Calculated properties

Q: What does r²SCAN+U give for NiMn$_{2}$Fe$_{3}$(PO$_{4}$)$_{6}$ (P1)?
A: The field gradient Vzz (Ni) is 3.77 ×10²¹ V/m², the field gradient's asymmetry (Ni) is 0.43, the quadrupole coupling size (Ni) is 14.7 MHz and the highest NQR line (Ni) is 7.60 MHz.

Task: estimate the DFT (r2SCAN) result for BaYON (Pca2$_{1}$).
Answer: field gradient Vzz (Ba) -6.27 ×10²¹ V/m², field gradient's asymmetry (Ba) 0.84, quadrupole coupling size (Ba) 35.8 MHz, highest NQR line (Ba) 19.9 MHz, field gradient Vzz (Y) 5.82 ×10²¹ V/m² and field gradient's asymmetry (Y) 0.83

Task: estimate the DFT (r2SCAN) result for Pt9Ag3B5 (P-62m).
Answer: field gradient Vzz (Ag) 3.49 ×10²¹ V/m² and field gradient's asymmetry (Ag) 0.57

Task: estimate the DFT (r2SCAN) result for CoPd$_{2}$ (C2/m).
Answer: field gradient Vzz (Co) 1.07 ×10²¹ V/m², field gradient's asymmetry (Co) 0.08, quadrupole coupling size (Co) 10.9 MHz and highest NQR line (Co) 2.32 MHz